DFT results

r2SCAN meta-GGA predicts that AlTeAt [Pnma, #62] has a magnetic moment of 0.00 μB per formula unit.